DFT results

| Compound | Symmetry | Functional | Result |
|---|---|---|---|
| rhombohedral Ti2Mn3Fe | R-3m, #166 | r²SCAN | volume dependence of the magnetic moment, ∂ln m/∂ln V 1.98; bulk modulus (K) 142 GPa |
| Fm-3m BaF2(110) on R-3m TlBiS2(10-14) | - | r²SCAN+rVV10 with HSE06 band edges | valence band offset (BaF2 relative to TlBiS2) -4.78 eV; conduction band offset (BaF2 relative to TlBiS2) 3.66 eV |